Calculated properties

With r²SCAN, we obtain for Mg3 Pd1 Pt12 (P4/mmm) a bulk modulus of 217 GPa. Calculations on Ca2MnNi3Ge4 (P-4m2) with r²SCAN yield a mean Bader charge on calcium atoms of 1.39 e, a mean Bader charge on manganese atoms of 0.51 e, a mean Bader charge on nickel atoms of -0.46 e and a mean Bader charge on germanium atoms of -0.48 e. With LDA, we obtain for Ga3 In5 Se8 (P3m1) a theoretical min. direct gap of 0.285 eV. Calculations on a substitutional F impurity at the S site (FS) in Rh1 S3 Sb1 (Pnma) (Wyckoff position 4c at (0.17, 0.25, 0.49), growth conditions giving the defect its lowest formation energy) with r²SCAN with HSE06 band edges yield a formation energy (charge +1, Fermi level at VBM) of 0.62 eV, a formation energy (charge 0, Fermi level at VBM) of 1.77 eV, a formation energy (charge -1, Fermi level at VBM) of 2.35 eV and a formation energy (charge -2, Fermi level at VBM) of 3.33 eV. With BEEF-vdW, we obtain for a neutral Ta monovacancy (VTa) (next to 4 Al and 8 Ta) in Al1 Ta2 (I41/amd) (24-atom simulation cell, Al-rich chemical potentials) (remark: doubtful: it includes the strain energy of another functional's geometry) a defect formation enthalpy ΔH_f of 2.36 eV. With r²SCAN+U, we obtain for the (001) surface of Ca2MoO4 (Pbca) (ending in O over Ca) a scalar surface stress ½ Tr f (positive if tensile) of 0.7 N/m. Calculations on Hf3 N4 Zr1 (Pm-3m) with PET-MAD-S 1.6 (machine-learned potential) yield a formation enthalpy of -1.93 eV per atom. Calculations on Al5 Hf1 Mg2 (I4/mmm) with r²SCAN yield a mean Bader charge on magnesium atoms of 1.48 e, a mean Bader charge on hafnium atoms of 0.74 e and a mean Bader charge on aluminum atoms of -0.74 e.